First-principles data

luzonite-type In3GaAs4 [P-43m]
functional: PET-MAD-S 1.6 (machine-learned potential)
volume of the conventional unit cell: 215.6 Å³
number of formula units Z: 1

TiW2RuN4 [P-3m1]
functional: DFT (PBEsol)
volume of the conventional unit cell (8 atoms): 78.40 Å³

platinum
functional: DFT (r2SCAN)
volume of the conventional unit cell: 61.16 Å³
number of atoms in the cell: 4

Ba₄Al₆O₁₄ [I4̄2m]
functional: DFT (r2SCAN)
conventional cell volume: 842.9 Å³
number of atoms in the cell: 48

MoZr₂Ge₂ [P4/mbm]
functional: AM05
volume of the unit cell: 174.5 Å³
number of formula units Z: 2

SrCaPt6Al4 [P6/mmm]
functional: r²SCAN-L
unit-cell volume (12 atoms): 218.2 Å³

Pd₃TlK₃O₈ [C2/m]
functional: DFT (r2SCAN)
volume of the unit cell: 446.7 Å³
number of formula units Z: 2
volume per atom: 14.89 Å³

NbBaP₂ [R3̄m]
functional: hybrid DFT (HSE06)
volume of the unit cell (hexagonal axes, 12 atoms): 265.3 Å³

AlRuLa₂O₆ [P4/mmm]
functional: DFT (PBEsol)
unit-cell volume: 114.4 Å³
number of formula units Z: 1

YCd4PO4 [P4/mmm]
functional: DFT (PBE)
unit-cell volume: 169.3 Å³
number of atoms in the cell: 10

Mo₈Ni [I4/mmm]
functional: hybrid DFT (HSE06)
unit-cell volume (18 atoms): 269.0 Å³

Ca₃Tl₂Cl₈ [R3̄m]
functional: DFT (r2SCAN)
conventional cell volume (hexagonal axes, 39 atoms): 1275 Å³

GaIn₂N₃ [P3m1]
functional: DFT (LDA)
unit cell volume (Z = 2): 165.1 Å³

rock salt barium oxide
functional: hybrid DFT (HSE06)
unit cell volume (Z = 4): 169.2 Å³

SnBaGe₃O₉ [P6̄c2]
functional: DFT (r2SCAN)
conventional cell volume: 428.1 Å³
number of formula units Z: 2

NbMo3WAl [Cm]
functional: hybrid DFT (HSE06)
unit cell volume (Z = 2): 189.8 Å³